Computed values

Ga3AlN4 [Cm, no. 8], zinc substitutional on aluminum
functional: r2SCAN, against HSE06's band edges
defect's acceptor level, above the valence-band top: 0.72 eV
defect's deepest level, from the nearer band edge: 0.72 eV

AcVO4 [I4_1/amd, no. 141], silicon substitutional on vanadium
functional: r2SCAN, against HSE06's band edges
defect's acceptor level, above the valence-band top: 1.77 eV
defect's deepest level, from the nearer band edge: 1.77 eV

Mg3ZnS4 [Pmn2_1, no. 31], lithium substitutional on zinc
functional: r2SCAN, against HSE06's band edges
defect's acceptor level, above the valence-band top: 1.06 eV
defect's deepest level, from the nearer band edge: 1.06 eV
peak of the defect's emission: 2.44 eV
defect's classical barrier to capture: 2.00 eV

Th2Se5 [Pbcn, no. 60], antimony substitutional on thorium
functional: a hydrogen-like model (on r2SCAN's band mass)
remark: a hydrogen-like estimate
defect's acceptor level, above the valence-band top: 0.00 eV
defect's deepest level, from the nearer band edge: 0.00 eV

Mg4ZnSe5 [R3m, no. 160], lithium substitutional on zinc
functional: r2SCAN+rVV10, against HSE06's band edges
defect's acceptor level, above the valence-band top: 0.89 eV
defect's deepest level, from the nearer band edge: 0.89 eV

Ti2Sn3O10 [Cmm2, no. 35], indium substitutional on titanium
functional: r2SCAN, against HSE06's band edges
defect's acceptor level, above the valence-band top: 0.54 eV
defect's deepest level, from the nearer band edge: 0.54 eV